TiTaNiPt intermetallic (P4mm, No. 99) by r²SCAN -> unscreened free-electron (Drude) plasma energy 4.37 eV, unscreened plasma energy (minimum over polarisation directions) 3.19 eV, lowest plasmon energy ħω_pl 12.69 eV, localized surface plasmon resonance quality factor −ε1/ε2 at 633 nm 0.02, solar absorptivity of the opaque material 41 %, luminous transmittance T_lum for a 10 nm thin film 19 %
Sc5GeS5 (C2/m, No. 12) by r²SCAN -> unscreened free-electron (Drude) plasma energy 2.95 eV, unscreened plasma energy (minimum over polarisation directions) 2.69 eV, lowest plasmon energy ħω_pl 0.97 eV, width of the transparent window on the high-energy side of the plasmon 0.11 eV, solar absorptivity of the opaque material 67 %, luminous transmittance T_lum for a 10 nm thin film 51 %
CoSbTe (Pmn21, No. 31) by r²SCAN -> unscreened free-electron (Drude) plasma energy 1.87 eV, unscreened plasma energy (minimum over polarisation directions) 1.44 eV, lowest plasmon energy ħω_pl 18.39 eV, threshold photon energy ħω_ib for interband absorption 0.57 eV, solar absorptivity of the opaque material 49 %, luminous transmittance T_lum for a 10 nm thin film 16 %
LaRhPt4 intermetallic (Cmmm, No. 65) by r²SCAN -> unscreened free-electron (Drude) plasma energy 4.45 eV, unscreened plasma energy (minimum over polarisation directions) 3.83 eV, localized surface plasmon resonance quality factor −ε1/ε2 at 633 nm 0.35, solar absorptivity of the opaque material 34 %, luminous transmittance T_lum for a 10 nm thin film 20 %, hyperbolic spectral bandwidth Δ(ħω) 0.00 eV
Sr2NiRhSn4 intermetallic (Amm2, No. 38) by r²SCAN -> unscreened free-electron (Drude) plasma energy 4.29 eV, unscreened plasma energy (minimum over polarisation directions) 3.58 eV, lowest plasmon energy ħω_pl 12.75 eV, solar absorptivity of the opaque material 47 %, luminous transmittance T_lum for a 10 nm thin film 35 %, hyperbolic spectral bandwidth Δ(ħω) 0.00 eV
yttrium rhodium palladium germanide Y2RhPd3Ge4 (P-4m2, No. 115) by r²SCAN -> unscreened free-electron (Drude) plasma energy 4.52 eV, unscreened plasma energy (minimum over polarisation directions) 4.11 eV, lowest plasmon energy ħω_pl 15.31 eV, localized surface plasmon resonance quality factor −ε1/ε2 at 633 nm 0.38, solar absorptivity of the opaque material 41 %, luminous transmittance T_lum for a 10 nm thin film 34 %
titanium niobium copper silicide TiNbCu2Si4 (P4mm, No. 99) by r²SCAN -> unscreened free-electron (Drude) plasma energy 2.89 eV, unscreened plasma energy (minimum over polarisation directions) 1.55 eV, lowest plasmon energy ħω_pl 19.09 eV, solar absorptivity of the opaque material 46 %, luminous transmittance T_lum for a 10 nm thin film 20 %, hyperbolic spectral bandwidth Δ(ħω) 0.00 eV
yttrium copper sulfide Y4CuS3 (Cmmm, No. 65) by r²SCAN -> unscreened free-electron (Drude) plasma energy 3.14 eV, unscreened plasma energy (minimum over polarisation directions) 2.87 eV, lowest plasmon energy ħω_pl 13.03 eV, localized surface plasmon resonance quality factor −ε1/ε2 at 633 nm 0.22, solar absorptivity of the opaque material 50 %, luminous transmittance T_lum for a 10 nm thin film 46 %
CeMg2Si2-type BaPd2As2 by r²SCAN -> unscreened free-electron (Drude) plasma energy 4.23 eV, unscreened plasma energy (minimum over polarisation directions) 3.19 eV, lowest plasmon energy ħω_pl 12.40 eV, solar absorptivity of the opaque material 53 %, luminous transmittance T_lum for a 10 nm thin film 43 %, hyperbolic spectral bandwidth Δ(ħω) 0.00 eV
terbium copper germanide Tb2CuGe6 (Amm2, No. 38) by r²SCAN -> unscreened free-electron (Drude) plasma energy 3.93 eV, unscreened plasma energy (minimum over polarisation directions) 2.87 eV, lowest plasmon energy ħω_pl 16.00 eV, localized surface plasmon resonance quality factor −ε1/ε2 at 633 nm 0.23, solar absorptivity of the opaque material 36 %, luminous transmittance T_lum for a 10 nm thin film 21 %
Ti4CrIr3 (P4/mmm) by r²SCAN -> unscreened free-electron (Drude) plasma energy 4.02 eV, unscreened plasma energy (minimum over polarisation directions) 2.32 eV, lowest plasmon energy ħω_pl 12.28 eV, solar absorptivity of the opaque material 43 %, luminous transmittance T_lum for a 10 nm thin film 19 %, hyperbolic spectral bandwidth Δ(ħω) 0.00 eV
Zr6GeTe2 (P-62m) by r²SCAN -> unscreened free-electron (Drude) plasma energy 2.05 eV, unscreened plasma energy (minimum over polarisation directions) 1.98 eV, lowest plasmon energy ħω_pl 17.71 eV, localized surface plasmon resonance quality factor −ε1/ε2 at 633 nm 0.17, solar absorptivity of the opaque material 43 %, luminous transmittance T_lum for a 10 nm thin film 23 %
Y3Rh4Zn (R-3m) by r²SCAN -> unscreened free-electron (Drude) plasma energy 4.59 eV, lowest plasmon energy ħω_pl 12.00 eV, localized surface plasmon resonance quality factor −ε1/ε2 at 633 nm 0.33, solar absorptivity of the opaque material 42 %, luminous transmittance T_lum for a 10 nm thin film 37 %, hyperbolic spectral bandwidth Δ(ħω) 0.00 eV
copper tantalum niobium sulfide CuTaNbS4 (P3m1, No. 156) by r2SCAN+rVV10 -> unscreened free-electron (Drude) plasma energy 2.47 eV, unscreened plasma energy (minimum over polarisation directions) 0.40 eV, lowest plasmon energy ħω_pl 0.87 eV, width of the transparent window on the high-energy side of the plasmon 0.82 eV, solar absorptivity of the opaque material 66 %, luminous transmittance T_lum for a 10 nm thin film 44 %
protactinium copper silicide PaCu4Si3 (P4/mmm, No. 123) by r²SCAN -> unscreened free-electron (Drude) plasma energy 3.81 eV, unscreened plasma energy (minimum over polarisation directions) 3.01 eV, lowest plasmon energy ħω_pl 16.72 eV, localized surface plasmon resonance quality factor −ε1/ε2 at 633 nm 0.10, solar absorptivity of the opaque material 44 %, luminous transmittance T_lum for a 10 nm thin film 23 %
HfTiFeCo intermetallic (F-43m, No. 216) by r²SCAN -> unscreened free-electron (Drude) plasma energy 4.43 eV, lowest plasmon energy ħω_pl 15.23 eV, solar absorptivity of the opaque material 46 %, luminous transmittance T_lum for a 10 nm thin film 19 %, absorptive part ε2 of the interband dielectric function averaged from 800 to 2500 nm 17
magnesium cobalt germanide MgCoGe (P4/nmm, No. 129) by r²SCAN -> unscreened free-electron (Drude) plasma energy 4.47 eV, unscreened plasma energy (minimum over polarisation directions) 4.35 eV, lowest plasmon energy ħω_pl 16.77 eV, localized surface plasmon resonance quality factor −ε1/ε2 at 633 nm 0.16, solar absorptivity of the opaque material 47 %, luminous transmittance T_lum for a 10 nm thin film 37 %
NiIn2 intermetallic (Fm-3m, No. 225) by r²SCAN -> unscreened free-electron (Drude) plasma energy 7.76 eV, lowest plasmon energy ħω_pl 12.44 eV, localized surface plasmon resonance quality factor −ε1/ε2 at 633 nm 0.10, solar absorptivity of the opaque material 30 %, luminous transmittance T_lum for a 10 nm thin film 25 %, absorptive part ε2 of the interband dielectric function averaged from 800 to 2500 nm 14
copper germanide Cu5Ge (C2/m, No. 12) by r²SCAN -> unscreened free-electron (Drude) plasma energy 7.67 eV, unscreened plasma energy (minimum over polarisation directions) 7.14 eV, lowest plasmon energy ħω_pl 17.54 eV, localized surface plasmon resonance quality factor −ε1/ε2 at 633 nm 0.97, solar absorptivity of the opaque material 25 %, luminous transmittance T_lum for a 10 nm thin film 30 %
Y3Mg2Au3 (P63/mcm) by r²SCAN -> unscreened free-electron (Drude) plasma energy 2.72 eV, unscreened plasma energy (minimum over polarisation directions) 2.65 eV, lowest plasmon energy ħω_pl 11.95 eV, localized surface plasmon resonance quality factor −ε1/ε2 at 633 nm 0.55, solar absorptivity of the opaque material 39 %, luminous transmittance T_lum for a 10 nm thin film 33 %
ordered MgIn0.8Al0.2 (P4/mmm, No. 123) by r²SCAN -> unscreened free-electron (Drude) plasma energy 9.14 eV, unscreened plasma energy (minimum over polarisation directions) 9.03 eV, lowest plasmon energy ħω_pl 11.66 eV, localized surface plasmon resonance quality factor −ε1/ε2 at 633 nm 0.52, solar absorptivity of the opaque material 13 %, luminous transmittance T_lum for a 10 nm thin film 12 %
Sc4Se3S2 (C2/m) by r²SCAN -> unscreened free-electron (Drude) plasma energy 3.17 eV, unscreened plasma energy (minimum over polarisation directions) 2.84 eV, lowest plasmon energy ħω_pl 1.56 eV, width of the transparent window on the high-energy side of the plasmon 0.00 eV, solar absorptivity of the opaque material 64 %, luminous transmittance T_lum for a 10 nm thin film 85 %
SrAg2Al intermetallic (P63/mmc, No. 194) by r²SCAN -> unscreened free-electron (Drude) plasma energy 6.03 eV, unscreened plasma energy (minimum over polarisation directions) 3.15 eV, lowest plasmon energy ħω_pl 3.22 eV, width of the transparent window on the high-energy side of the plasmon 0.00 eV, localized surface plasmon resonance quality factor −ε1/ε2 at 633 nm 0.74, solar absorptivity of the opaque material 31 %
PtAgZn2 (Pmmm) by r²SCAN -> unscreened free-electron (Drude) plasma energy 7.80 eV, unscreened plasma energy (minimum over polarisation directions) 6.94 eV, localized surface plasmon resonance quality factor −ε1/ε2 at 633 nm 2.0, solar absorptivity of the opaque material 26 %, luminous transmittance T_lum for a 10 nm thin film 50 %, hyperbolic spectral bandwidth Δ(ħω) 0.00 eV
Y4SbPSe2 (P2/m, No. 10) by r2SCAN+rVV10 -> unscreened free-electron (Drude) plasma energy 4.19 eV, unscreened plasma energy (minimum over polarisation directions) 3.83 eV, lowest plasmon energy ħω_pl 16.31 eV, solar absorptivity of the opaque material 59 %, luminous transmittance T_lum for a 10 nm thin film 61 %, hyperbolic spectral bandwidth Δ(ħω) 0.00 eV
niobium selenide Nb2Se3 (P21/m, No. 11) by r²SCAN -> unscreened free-electron (Drude) plasma energy 1.75 eV, unscreened plasma energy (minimum over polarisation directions) 1.23 eV, lowest plasmon energy ħω_pl 21.43 eV, solar absorptivity of the opaque material 59 %, luminous transmittance T_lum for a 10 nm thin film 36 %, hyperbolic spectral bandwidth Δ(ħω) 0.00 eV
titanium phosphide Ti5P3 (P63/mcm, No. 193) by r²SCAN -> unscreened free-electron (Drude) plasma energy 2.49 eV, unscreened plasma energy (minimum over polarisation directions) 2.07 eV, lowest plasmon energy ħω_pl 20.45 eV, localized surface plasmon resonance quality factor −ε1/ε2 at 633 nm 0.20, solar absorptivity of the opaque material 42 %, luminous transmittance T_lum for a 10 nm thin film 25 %
Ru2SiB2 (I4/mmm, No. 139) by r²SCAN -> unscreened free-electron (Drude) plasma energy 2.43 eV, unscreened plasma energy (minimum over polarisation directions) 2.22 eV, solar absorptivity of the opaque material 57 %, luminous transmittance T_lum for a 10 nm thin film 29 %, absorptive part ε2 of the interband dielectric function averaged from 800 to 2500 nm 13
Co2RuAl3 (P4/mmm) by r²SCAN -> unscreened free-electron (Drude) plasma energy 4.29 eV, lowest plasmon energy ħω_pl 21.15 eV, localized surface plasmon resonance quality factor −ε1/ε2 at 633 nm 0.12, solar absorptivity of the opaque material 44 %, luminous transmittance T_lum for a 10 nm thin film 33 %, absorptive part ε2 of the interband dielectric function averaged from 800 to 2500 nm 27
Ba3In8Ge3 (Immm) by r²SCAN -> unscreened free-electron (Drude) plasma energy 3.34 eV, unscreened plasma energy (minimum over polarisation directions) 2.97 eV, lowest plasmon energy ħω_pl 10.92 eV, localized surface plasmon resonance quality factor −ε1/ε2 at 633 nm 0.33, solar absorptivity of the opaque material 33 %, luminous transmittance T_lum for a 10 nm thin film 19 %
barium palladium silicide BaPd2Si (Pmmn, No. 59) by r²SCAN -> unscreened free-electron (Drude) plasma energy 4.01 eV, unscreened plasma energy (minimum over polarisation directions) 1.18 eV, lowest plasmon energy ħω_pl 10.76 eV, localized surface plasmon resonance quality factor −ε1/ε2 at 633 nm 0.23, solar absorptivity of the opaque material 45 %, luminous transmittance T_lum for a 10 nm thin film 40 %
lanthanum bismuth nitride La3BiN (Pm-3m, No. 221) by r2SCAN+rVV10 -> unscreened free-electron (Drude) plasma energy 4.88 eV, lowest plasmon energy ħω_pl 2.24 eV, width of the transparent window on the high-energy side of the plasmon 0.00 eV, localized surface plasmon resonance quality factor −ε1/ε2 at 633 nm 0.08, solar absorptivity of the opaque material 48 %, luminous transmittance T_lum for a 10 nm thin film 64 %